Computed values

According to r2SCAN+rVV10, Gd1 O1 Se1 Tl1 (P4/nmm) has an E above hull of 41 meV/atom, a cohesive energy E_c of 5.28 eV per atom and a theoretical density of 8.54 g/cc.
According to r2SCAN+rVV10, Ba2CdThTe5 (Cmc21) has an E above hull of 0.0 meV/atom, a cohesive energy E_c of 4.29 eV per atom, a theoretical density of 6.30 g/cc and an energy of formation including the spin-orbit interaction of -1.547 eV per atom.